{"formula": "amorphous Al42Te58 oxide", "xc": "r²SCAN+rVV10", "remark": "a learned potential made the glass; this method failed its lab check; its conductivities tend to be low", "Allen-Feldman thermal conductivity at room temperature [W/mK]": 0.575, "thermal diffusivity at room temperature [mm²/s]": 0.276}
{"formula": "melt-quenched amorphous Ge20As44Se36 (at.%)", "xc": "r²SCAN+rVV10", "remark": "a learned potential made the glass; this method failed its lab check; its conductivities tend to be low", "Allen-Feldman thermal conductivity at room temperature [W/mK]": 0.157, "thermal diffusivity at room temperature [mm²/s]": 0.113}
{"formula": "melt-quenched amorphous HfO2–MgO–La2O3 (85.4 mol% HfO2, 10.4 mol% MgO, 4.2 mol% La2O3)", "xc": "r²SCAN+rVV10", "remark": "a learned potential made the glass; this method failed its lab check; its conductivities tend to be low", "Allen-Feldman thermal conductivity at room temperature [W/mK]": 0.845, "thermal diffusivity at room temperature [mm²/s]": 0.329}
{"formula": "amorphous Hf78Y22 oxynitride with 47% N", "xc": "r²SCAN+rVV10", "remark": "a learned potential made the glass; this method failed its lab check; its conductivities tend to be low", "Allen-Feldman thermal conductivity at room temperature [W/mK]": 0.783, "thermal diffusivity at room temperature [mm²/s]": 0.335}
{"formula": "amorphous Si21In11Te68", "xc": "r²SCAN+rVV10", "remark": "a learned potential made the glass; this method failed its lab check; its conductivities tend to be low", "Allen-Feldman thermal conductivity at room temperature [W/mK]": 0.112, "thermal diffusivity at room temperature [mm²/s]": 0.103}
{"formula": "melt-quenched amorphous B23C43H26Si8 (2.093 g/cm3)", "xc": "r²SCAN+rVV10", "remark": "a learned potential made the glass; this method failed its lab check; its conductivities tend to be low", "Allen-Feldman thermal conductivity at room temperature [W/mK]": 1.02, "thermal diffusivity at room temperature [mm²/s]": 0.502}
{"formula": "melt-quenched amorphous ZnO–GeO2–SnO2 (54 mol% ZnO, 30 mol% GeO2, 16 mol% SnO2)", "xc": "r²SCAN+rVV10", "remark": "a learned potential made the glass; this method failed its lab check; its conductivities tend to be low", "Allen-Feldman thermal conductivity at room temperature [W/mK]": 0.730, "thermal diffusivity at room temperature [mm²/s]": 0.289}
{"formula": "melt-quenched amorphous Ge32Te29Se39 (at.%)", "xc": "r²SCAN+rVV10", "remark": "a learned potential made the glass; this method failed its lab check; its conductivities tend to be low", "Allen-Feldman thermal conductivity at room temperature [W/mK]": 0.136, "thermal diffusivity at room temperature [mm²/s]": 0.111}
{"formula": "melt-quenched amorphous Ga12Ge26As31Se31 (at.%)", "xc": "r²SCAN+rVV10", "remark": "a learned potential made the glass; this method failed its lab check; its conductivities tend to be low", "Allen-Feldman thermal conductivity at room temperature [W/mK]": 0.207, "thermal diffusivity at room temperature [mm²/s]": 0.137}
{"formula": "amorphous Al67Hf33 oxide", "xc": "r²SCAN+rVV10", "remark": "a learned potential made the glass; this method failed its lab check; its conductivities tend to be low", "Allen-Feldman thermal conductivity at room temperature [W/mK]": 0.985, "thermal diffusivity at room temperature [mm²/s]": 0.396}
{"formula": "melt-quenched amorphous Ag22In7Se71 (at.%)", "xc": "r²SCAN+rVV10", "remark": "a learned potential made the glass; this method failed its lab check; its conductivities tend to be low", "Allen-Feldman thermal conductivity at room temperature [W/mK]": 0.179, "thermal diffusivity at room temperature [mm²/s]": 0.114}
{"formula": "melt-quenched amorphous Ge50Te30In20", "xc": "r²SCAN+rVV10", "remark": "a learned potential made the glass; this method failed its lab check; its conductivities tend to be low", "Allen-Feldman thermal conductivity at room temperature [W/mK]": 0.202, "thermal diffusivity at room temperature [mm²/s]": 0.143}
{"formula": "amorphous Si50B25Na25 oxide", "xc": "r²SCAN+rVV10", "remark": "a learned potential made the glass; the cells have voids; this method failed its lab check; its conductivities tend to be low", "Allen-Feldman thermal conductivity at room temperature [W/mK]": 0.678, "thermal diffusivity at room temperature [mm²/s]": 0.376}
{"formula": "melt-quenched amorphous Ge5As36Se59 (at.%)", "xc": "r²SCAN+rVV10", "remark": "a learned potential made the glass; this method failed its lab check; its conductivities tend to be low", "Allen-Feldman thermal conductivity at room temperature [W/mK]": 0.144, "thermal diffusivity at room temperature [mm²/s]": 0.107}
{"formula": "melt-quenched amorphous N57.14Si42.86", "xc": "r²SCAN+rVV10", "remark": "a learned potential made the glass; this method failed its lab check; its conductivities tend to be low", "Allen-Feldman thermal conductivity at room temperature [W/mK]": 1.53, "thermal diffusivity at room temperature [mm²/s]": 0.739}
{"formula": "melt-quenched amorphous As18Sb22Se60 (at.%)", "xc": "r²SCAN+rVV10", "remark": "a learned potential made the glass; this method failed its lab check; its conductivities tend to be low", "Allen-Feldman thermal conductivity at room temperature [W/mK]": 0.159, "thermal diffusivity at room temperature [mm²/s]": 0.119}